Calculated properties

| Formula | Space group | Case | Functional | Remark | Electron effective mass m* [m_e] |
|---|---|---|---|---|---|
| tetragonal CaMg2NP | P4/mmm | - | SCAN+rVV10 | - | 0.10 |
| monoclinic C9H6FNO2 | P2_1/c | - | r2SCAN+rVV10 | - | 12.00 |
| cubic HfAuIn | F-43m | - | TASK | - | 0.38 |
| Li2BeSiTe4 | I-4 | - | SG4 | - | 0.62 |
| tetragonal RbKZrCl6 | I-4 | - | DFT (PBEsol) | doubtful | 2.17 |
| SnGeSi6 | I-4 | 3 + 3 superlattice | DFT (r2SCAN) | - | 0.28 |
| tetragonal PrNdS2F2 | P4mm | - | DFT (r2SCAN) | - | 0.40 |
| orthorhombic ordered LiTa0.5Nb0.5FeSn | Pmn2_1 | 2 + 2 superlattice | DFT (r2SCAN) | doubtful | 0.46 |